DFT results

Q: What does DFT-HSE06 give for a (100)-oriented Ba<sub>2</sub>WO<sub>5</sub> surface (space group Pnma) (terminated by BaO<sub>2</sub> (out of BaWO<sub>2</sub>) over O, W (out of BaWO<sub>2</sub>) and BaO, from the bulk band edges)?
A: The surface ionization energy is 5.8 eV.

Task: estimate the DFT-r2SCAN result for C40 CrSi<sub>2</sub> (space group P6<sub>2</sub>22).
Answer: modulus of elasticity in shear 176 GPa and Young modulus 416 GPa
In experiments on it, the shear modulus is 147 GPa and the Young's modulus is 347 GPa.

Task: estimate the r²SCAN+D4 result for Pt<sub>6</sub>SbAsTe<sub>2</sub> (space group R3m).
Answer: modulus of elasticity in shear 26 GPa and Young modulus 71 GPa

Task: estimate the r²SCAN with HSE06 band edges result for La on the Zn site (La<sub>Zn</sub>) in BaLa<sub>2</sub>ZnS<sub>5</sub> (space group I4/mcm) (under the most favorable growth conditions for the defect).
Answer: formation energy at the VBM for charge state +1 1.13 eV and formation energy at the VBM for charge state 0 3.45 eV